r²SCAN run on Sm4Si2O7S3 [I41/amd], at 600 K finished: frequency at 50% cumulative lattice thermal conductivity = 49 cm⁻¹, frequency at 90% cumulative lattice thermal conductivity = 245 cm⁻¹